Computed values

HSE06 hybrid DFT predicts that CuCNSe [Cmc21] has a unit cell volume (16 atoms) of 327.4 Å³. DFT (PBEsol) gives Sc5SnTe5 [C2/m] a volume of the conventional unit cell (Z = 2) of 576.7 Å³ and a volume per atom of 26.21 Å³. PET-MAD-S 1.6 (machine-learned potential) gives wurtzite GeSi a volume of the unit cell (4 atoms) of 85.64 Å³. DFT (PBEsol) predicts that Pb4MgS4Se [Cm] has a volume of the unit cell (20 atoms) of 492.4 Å³. HSE06 hybrid DFT gives N2SiSr [Cmce] a unit cell volume of 437.9 Å³ and a number of formula units Z of 8. AM05 gives Ba3S4Sn [Pmm2] a unit cell volume (8 atoms) of 246.6 Å³ and a volume per atom of 30.83 Å³. rev-vdW-DF2 gives Al2GaP3 [Immm] a conventional cell volume of 198.6 Å³, a number of atoms in the cell of 12 and a volume per atom of 16.55 Å³. DFT (PBEsol) predicts that rock-salt SeTb [Fm-3m] has a unit cell volume of 189.1 Å³ and a number of formula units Z of 4. HSE06 hybrid DFT predicts that NaAlSn2O6 [R3] has a unit cell volume (hexagonal axes, Z = 3) of 334.9 Å³ and a volume per atom of 11.16 Å³. DFT (PBE) predicts that AlInN2 [Pna21] has a volume of the unit cell (16 atoms) of 208.9 Å³. PBEsol+D3(BJ) predicts that GaKTe2 [I-42d] (remark: doubtful: it relaxed to a cell whose proportions differ from the given one's by over 8%) has a conventional cell volume (Z = 4) of 520.5 Å³ and a volume per atom of 32.53 Å³. rev-vdW-DF2 gives B7GaP8 [Pmm2] a volume of the conventional unit cell of 271.0 Å³ and a number of atoms in the cell of 16.